Calculated properties

1. rhombohedral CeMg3Al3C3 (R-3m, no. 166): r2SCAN meta-GGA D_calc 3.50 g/cm³, energy above the convex hull of competing phases 42 meV/atom, cohesive energy 4.48 eV atom⁻¹, DOS(E_F) 0.27 per eV per atom
2. hexagonal trisodium arsenide (P63/mmc, no. 194): r2SCAN+rVV10 D_calc 2.45 g/cm³, energy above the convex hull of competing phases -240 meV/atom, cohesive energy 2.16 eV atom⁻¹; vs expt.: density = 2.36 g/cm³
3. rhombohedral sodium hexafluorophosphate (R-3, no. 148): DFT (PBE) D_calc 2.38 g/cm³, energy above the convex hull of competing phases -110 meV/atom, cohesive energy 4.16 eV atom⁻¹; vs expt.: NaPF6 (Fm-3m): density = 2.369 g/cm³ (298 K)
4. orthorhombic rubidium germanium tribromide (P212121, no. 19): r2SCAN+rVV10 D_calc 4.07 g/cm³, energy above the convex hull of competing phases -9 meV/atom, cohesive energy 3.06 eV atom⁻¹
5. rhombohedral La2AlCrO6 (R-3, no. 148): r2SCAN+U D_calc 6.62 g/cm³, energy above the convex hull of competing phases 4 meV/atom
6. cubic MgSc2Te4 (Fd-3m, no. 227): r2SCAN+rVV10 D_calc 4.74 g/cm³, energy above the convex hull of competing phases 8 meV/atom, cohesive energy 4.21 eV atom⁻¹
7. rhombohedral Ti3Cr4As7 (R-3m, no. 166): r2SCAN meta-GGA D_calc 6.04 g/cm³, energy above the convex hull of competing phases 5 meV/atom, cohesive energy 4.12 eV atom⁻¹, DOS(E_F) 0.46 per eV per atom
8. cubic Na2MgCuH6 (Fm-3m, no. 225): r2SCAN meta-GGA D_calc 2.37 g/cm³, cohesive energy 2.28 eV atom⁻¹, DOS(E_F) 0.17 per eV per atom
9. orthorhombic Ca2LuF7 (Aem2, no. 39): r2SCAN meta-GGA D_calc 5.12 g/cm³, energy above the convex hull of competing phases 16 meV/atom, cohesive energy 5.75 eV atom⁻¹
10. tetragonal Ba3Tm2W2O12 (P-4m2, no. 115): DFT (PBE) D_calc 7.52 g/cm³, energy above the convex hull of competing phases 32 meV/atom
11. rhombohedral barium fluorogermanate (R-3m, no. 166): DFT (PBE) D_calc 4.61 g/cm³, cohesive energy 4.65 eV atom⁻¹; vs expt.: density = 4.56 g/cm³
12. rhombohedral Be3BN3 (R3c, no. 161): r2SCAN meta-GGA D_calc 2.47 g/cm³, cohesive energy 5.63 eV atom⁻¹
13. rhombohedral Rb2Lu3SbS4 (R-3m, no. 166): r2SCAN meta-GGA D_calc 5.88 g/cm³, energy above the convex hull of competing phases 25 meV/atom, cohesive energy 4.79 eV atom⁻¹
14. tetragonal Zn3WN4 (I-42m, no. 121): r2SCAN meta-GGA D_calc 7.46 g/cm³, energy above the convex hull of competing phases 11 meV/atom, cohesive energy 4.35 eV atom⁻¹
15. tetragonal Hf2TiNbGe2 (P42/mmc, no. 131): r2SCAN meta-GGA D_calc 9.97 g/cm³, energy above the convex hull of competing phases -7 meV/atom, cohesive energy 6.01 eV atom⁻¹, DOS(E_F) 0.65 per eV per atom
16. cubic V2RuOs (Fm-3m, no. 225): r2SCAN meta-GGA D_calc 12.05 g/cm³, cohesive energy 6.27 eV atom⁻¹, DOS(E_F) 0.90 per eV per atom